Simulation summary

* Sc3N2S [P-3m1]: r2SCAN net magnetisation per formula unit 0.00 μB
* Y3Ni [Pnma]: r2SCAN net moment 0.7 μB/formula unit